DFT results

Within DFT-PBEsol, CuS2O7 (space group P-1, No. 2) (remark: doubtful; other calculations of this phase find no net moment) is found to have a net magnetic moment of 1.0 μB/formula unit.
Within DFT (LDA), Fe3SSe2 (space group P-6m2, No. 187) (remark: another spin order may be lower) is found to have a magnetic moment per formula unit of 6.88 μB.
Within DFT-r2SCAN, MnNb3O4 (space group Pm-3n, No. 223) (remark: the magnetic order is undecided) is found to have a net magnetic moment of 0.00 μB/formula unit.
Within DFT-PBEsol, TiPtS3Se (space group P3m1, No. 156) is found to have a net magnetic moment of 0.36 μB/formula unit.